DFT results

SOGGA run on Nb2SeS (Pmm2), 2 + 2 superlattice finished: enthalpy of formation = -0.90 eV/atom